Formula, Symmetry, Theory, Result
Fe2CuGe2, Pmma, DFT-r2SCAN, heat capacity C_v at 50 K 29.5 J/(mol K); heat capacity C_v at 100 K 73.5 J/(mol K); heat capacity C_v at 200 K 107.0 J/(mol K); heat capacity C_v at 298 K 116.0 J/(mol K); heat capacity C_v at 600 K 122.5 J/(mol K); heat capacity C_v at 1000 K 124.0 J/(mol K)
LaPd5Sb2, Immm, DFT-r2SCAN, energy above the convex hull 90 meV atom⁻¹; E_coh per atom 4.34 eV atom⁻¹; total density of states (TDOS) at E_F 0.58 per eV per atom; γ_band 10.96 mJ/(mol K²); ρ 9.48 g/cm3; E_form (SOC) -0.649 eV atom⁻¹